crystal & space group & method & calculated smallest valence-to-conduction band separation at the same k-point [eV] \\
\hline
LiMgBS3 & No. 182 & HSE & 2.38 \\